When a Ge vacancy defect (VGe) in GeSi₂As₃ (space group C2/m) is calculated with r2SCAN+rVV10 with HSE06 band edges (remark: further charges may be stable), the PL FWHM (300 K, hole capture, initial charge -1) is 0.26 eV.